Calculated properties

## cubic rubidium manganese fluoride, start: HSE06
spin-polarised G₀W₀@HSE06 results
margin from the conduction edge up to the lowest empty d level by G0W0 from HSE06: 2.61 eV